crystal	space group	theory	mean electron effective mass [electron masses]
Ba2PaP3	#12	r2SCAN+rVV10	0.63
Tl3Mg2F7	#139	DFT (r2SCAN)	0.74